Computed values

Crystal  Symmetry  Method  Result
Mg3Ir4Al7  C2/m  r²SCAN  free-carrier plasma frequency 3.68 eV; √⟨v_F²⟩ 5.12 ×10⁵ m/s; interconnect figure of merit ρλ 20.1 ×10⁻¹⁶ Ω m²; minimum unscreened plasma frequency 2.16 eV; ω_p,max 5.03 eV; resistivity × MFP along the best axis 11.7 ×10⁻¹⁶ Ω m²
Ti5V5Si6  Amm2  r²SCAN  free-carrier plasma frequency 1.41 eV; √⟨v_F²⟩ 1.41 ×10⁵ m/s; interconnect figure of merit ρλ 38.8 ×10⁻¹⁶ Ω m²; minimum unscreened plasma frequency 1.06 eV; ω_p,max 1.62 eV; resistivity × MFP along the best axis 30.9 ×10⁻¹⁶ Ω m²
rhombohedral Nb₃WTe₇Se  R3m, no. 160  r2SCAN+rVV10  free-carrier plasma frequency 1.53 eV; √⟨v_F²⟩ 2.74 ×10⁵ m/s; interconnect figure of merit ρλ 61.1 ×10⁻¹⁶ Ω m²; minimum unscreened plasma frequency 0.13 eV; ω_p,max 1.87 eV; resistivity × MFP along the best axis 40.9 ×10⁻¹⁶ Ω m²
tetragonal TiPd₆Au  P4/mmm, no. 123  r²SCAN  free-carrier plasma frequency 4.37 eV; √⟨v_F²⟩ 4.09 ×10⁵ m/s; interconnect figure of merit ρλ 12.2 ×10⁻¹⁶ Ω m²; minimum unscreened plasma frequency 4.21 eV; ω_p,max 4.45 eV; resistivity × MFP along the best axis 12.1 ×10⁻¹⁶ Ω m²
L10 CrPt  -  r²SCAN  free-carrier plasma frequency 4.87 eV; √⟨v_F²⟩ 4.87 ×10⁵ m/s; interconnect figure of merit ρλ 10.6 ×10⁻¹⁶ Ω m²; minimum unscreened plasma frequency 4.80 eV; ω_p,max 5.02 eV; resistivity × MFP along the best axis 10.1 ×10⁻¹⁶ Ω m²
In5Ga5Bi  P-6m2  r²SCAN  free-carrier plasma frequency 6.05 eV; √⟨v_F²⟩ 9.68 ×10⁵ m/s; interconnect figure of merit ρλ 14.1 ×10⁻¹⁶ Ω m²; minimum unscreened plasma frequency 4.74 eV; ω_p,max 6.60 eV; resistivity × MFP along the best axis 12.4 ×10⁻¹⁶ Ω m²
La2CoNi3Si4  P-4m2  r²SCAN  free-carrier plasma frequency 4.16 eV; √⟨v_F²⟩ 4.42 ×10⁵ m/s; interconnect figure of merit ρλ 13.6 ×10⁻¹⁶ Ω m²; minimum unscreened plasma frequency 4.01 eV; ω_p,max 4.45 eV; resistivity × MFP along the best axis 13.4 ×10⁻¹⁶ Ω m²
cubic LaNi₄Sn₁₂  Im3̄, no. 204  r²SCAN  free-carrier plasma frequency 3.33 eV; √⟨v_F²⟩ 5.06 ×10⁵ m/s; interconnect figure of merit ρλ 24.1 ×10⁻¹⁶ Ω m²